DFT results

Calculations on LaSeI [Pnma] with DFT-PBE yield a conventional cell volume of 380.0 Å³ and a number of atoms in the cell of 12.

With EAM (force field), we obtain for intermetallic TiCu3 [Pm-3m] a conventional cell volume (4 atoms) of 52.83 Å³.